DFT results

Within TASK, Tb₂OSeF₂ [P6₃/m] (remark: 4f levels left out) is found to have a TASK-calculated energy separation between the lowest direct gap and the fundamental gap of 0.00 eV.